- Sc6Mn2Bi in Immm: r²SCAN ΔH_f -0.20 eV per atom
- Zr2AuCu in Cmmm, orthorhombic: MS-PBEl ΔH_f -0.35 eV per atom
- Cd2Zn2SeTe3 in R3m, rhombohedral: r²SCAN ΔH_f -0.57 eV per atom
- FrTl5F6 in C2/m, monoclinic: r²SCAN ΔH_f -1.98 eV per atom
- Nd3Fe5O12 in Ia-3d, cubic: r²SCAN+U ΔH_f -2.53 eV per atom
- CaZn2Si2 in P6_3/mmc, hexagonal: HSE06 (remark: doubtful: it includes the strain energy of another functional's geometry) ΔH_f -0.05 eV per atom
- LaYCo4P4 in P4/mmm, tetragonal: r²SCAN ΔH_f -1.02 eV per atom
- NbTi3C4 in Pmmm: r²SCAN ΔH_f -0.99 eV per atom
- La5Pb3As in P63/mcm: r²SCAN ΔH_f -1.05 eV per atom
- K3CdB5O10 in P2_1/c, monoclinic: PBE+D3 ΔH_f -2.27 eV per atom
- Ca4RhAu in C2/c, monoclinic: r²SCAN ΔH_f -0.52 eV per atom
- gadolinium dicarbide in I4/mmm, tetragonal: vdW-DF-cx ΔH_f -0.28 eV per atom; vs experiment: formation enthalpy -25 kcal/mol, or -0.361 eV/atom (298 K)
- Ba2Sr3Ag4 in P2_1/c, monoclinic: r²SCAN ΔH_f -0.25 eV per atom
- RbGaH2 in Pnma, orthorhombic: r²SCAN ΔH_f -0.31 eV per atom
- Cs2W3O9(TeO3) in P63: vdW-DF2 ΔH_f -2.33 eV per atom
- Cu2ZrTe3 in P2_1/m, monoclinic: LDA (remark: doubtful: it includes the strain energy of another functional's geometry) ΔH_f -0.47 eV per atom
- NiAl2S4 in Imma: r²SCAN ΔH_f -1.00 eV per atom
- NiPtNbO6 in P4_2nm, tetragonal: r²SCAN+U ΔH_f -1.64 eV per atom
- K2LiLaBr6 in P21/c: r²SCAN+rVV10 ΔH_f -2.04 eV per atom
- CsGe in I4_1/acd, tetragonal: r²SCAN ΔH_f -0.31 eV per atom
- MoGe2P6 in P-1, triclinic: r²SCAN+rVV10 ΔH_f -0.16 eV per atom
- Zr3Te4 in P-3m1, trigonal: r²SCAN+D4 ΔH_f -0.99 eV per atom
- AgHg2BSe2S2 in Pmn2_1, orthorhombic: BEEF-vdW ΔH_f -0.13 eV per atom
- LiCuSe in P6_3/mmc, hexagonal: vdW-DF3-opt2 ΔH_f -0.61 eV per atom